Calculated properties

hexagonal Tl(10-10) on tetragonal SnF<sub>4</sub>(001) by r2SCAN+rVV10 with HSE06 band edges (remark: this method failed a lab check: a barrier's change between two metals on one substrate) -> n-type barrier height -0.01 eV, p-type barrier height 5.55 eV
phosphorus replacing silicon at the interface between NiSi(100) and Si(111), 1.3·10¹⁴ at./cm² by r2SCAN meta-GGA (remark: an idealized interface; this method failed its lab check) -> Φ<sub>Bn</sub> 0.24 eV, p-type Schottky barrier height 0.53 eV